First-principles data

At the PBEsol+DMFT level, Fe3 Mn1 Ni1 (R3m) shows a γ of 36.060 mJ/(mol K²). According to r2SCAN meta-GGA, As1 C2 Mn4 Zn1 (P-6m2) has an E above hull of 148 meV per atom, a cohesive energy (E_coh) of 4.11 eV/atom, a density of states at the Fermi level of 0.27 per eV per atom, an unrenormalized Sommerfeld coefficient γ0 of 5.04 mJ/(mol K²) and a mass per unit volume of 7.02 g/cm^3. According to r2SCAN meta-GGA, Cu9Au2Ge (P4/mmm) has an E above hull of 16 meV per atom, a cohesive energy (E_coh) of 3.83 eV/atom, a density of states at the Fermi level of 0.30 per eV per atom, an unrenormalized Sommerfeld coefficient γ0 of 8.4 mJ/(mol K²), a mass per unit volume of 11.21 g/cm^3 and a formation energy per atom including spin-orbit coupling of -0.020 eV/atom. According to r2SCAN meta-GGA, Ag4 Ca5 Rh1 (P4/mmm) has an E above hull of 37 meV per atom, a cohesive energy (E_coh) of 3.02 eV/atom, a density of states at the Fermi level of 0.62 per eV per atom, an unrenormalized Sommerfeld coefficient γ0 of 14.5 mJ/(mol K²) and a mass per unit volume of 5.13 g/cm^3. According to r2SCAN meta-GGA, Al7 Au4 La3 (C2/m) has an E above hull of 62 meV per atom, a cohesive energy (E_coh) of 4.33 eV/atom, a density of states at the Fermi level of 0.38 per eV per atom, an unrenormalized Sommerfeld coefficient γ0 of 12.7 mJ/(mol K²), a mass per unit volume of 7.98 g/cm^3 and a formation energy per atom including spin-orbit coupling of -0.740 eV/atom. According to PET-OMAD-S (machine-learned potential), BaSrCu4O4 (I-4m2) has an average linear CTE at 300 K of 17.38 ppm/°C, an α⊥c(300 K) of 57.51 ppm/°C, a linear expansion coefficient α∥c at 300 K of -62.88 ppm/°C, a mode-averaged Grüneisen parameter at T = 300 K of 1.592, a heat capacity at constant pressure (300 K) of 219.5 J/(mol K) and an absolute entropy at 298.15 K of 319.1 J/(mol K). According to r2SCAN meta-GGA, Nb3 Ta1 W4 (Pmmm) has an E above hull of 27 meV per atom, a cohesive energy (E_coh) of 7.44 eV/atom, a density of states at the Fermi level of 0.69 per eV per atom, an unrenormalized Sommerfeld coefficient γ0 of 12.88 mJ/(mol K²), a mass per unit volume of 14.76 g/cm^3 and a formation energy per atom including spin-orbit coupling of -0.038 eV/atom. At the r²SCAN+rVV10 level, CdBe4Te5 (I-4m2) shows a constant-volume heat capacity at 50 K of 75 J/(mol K), a constant-volume heat capacity at 100 K of 129 J/(mol K), a constant-volume heat capacity at 200 K of 188 J/(mol K), a constant-volume heat capacity at 298 K of 216 J/(mol K), a constant-volume heat capacity at 600 K of 240 J/(mol K) and a constant-volume heat capacity at 1000 K of 246 J/(mol K). According to DFT (PBEsol), Ge1 Hf1 O4 (I41/amd) has a mean clamped-ion dielectric constant of 4.308, an average linear CTE at 300 K of 2.451 ppm/°C, a mode-averaged Grüneisen parameter at T = 300 K of 0.596, a heat capacity at constant pressure (300 K) of 110.22 J/(mol K), an absolute entropy at 298.15 K of 109.98 J/(mol K) and a direction-averaged n(0) of 2.076. According to r2SCAN meta-GGA, Co12 P7 Sc2 (P-6) has an E above hull of 1 meV per atom, a cohesive energy (E_coh) of 4.95 eV/atom, a density of states at the Fermi level of 0.35 per eV per atom, an unrenormalized Sommerfeld coefficient γ0 of 17.6 mJ/(mol K²) and a mass per unit volume of 7.08 g/cm^3. According to r2SCAN meta-GGA, Al1 Hf6 Mo1 (I4/mmm) has an E above hull of 47 meV per atom, a cohesive energy (E_coh) of 6.04 eV/atom, a density of states at the Fermi level of 0.75 per eV per atom, an unrenormalized Sommerfeld coefficient γ0 of 14.08 mJ/(mol K²), a mass per unit volume of 12.16 g/cm^3 and a formation energy per atom including spin-orbit coupling of -0.119 eV/atom. At the r2SCAN meta-GGA level, Mg5 Nd1 Ni1 (Cmcm) shows an E above hull of 7 meV per atom, a density of states at the Fermi level of 0.40 per eV per atom, an unrenormalized Sommerfeld coefficient γ0 of 6.58 mJ/(mol K²) and a mass per unit volume of 3.52 g/cm^3. At the r2SCAN meta-GGA level, WMo2Ta (P4/mmm) shows an absolute entropy at 298.15 K of 121.52 J/(mol K). At the PBEsol+DMFT level, Hf1 N2 Ti2 (C2/m) shows a γ of 5.745 mJ/(mol K²). According to PBEsol+DMFT, As2 Co2 Nd1 (I4/mmm) has a γ of 43.300 mJ/(mol K²). According to r2SCAN meta-GGA, Ir6 Ti1 W1 (P-6m2) has an E above hull of 0.0 meV per atom, a cohesive energy (E_coh) of 7.52 eV/atom, a density of states at the Fermi level of 0.36 per eV per atom, an unrenormalized Sommerfeld coefficient γ0 of 6.80 mJ/(mol K²), a mass per unit volume of 20.03 g/cm^3 and a formation energy per atom including spin-orbit coupling of -0.592 eV/atom.